First-principles data

PET-OMat-S (machine-learned potential) gives Ti<sub>3</sub>Ru (Immm) a bulk modulus of 140 GPa.
r²SCAN+rVV10 gives Cs2SeS4 (C2/m) a volume of 30.2 Å³ per atom.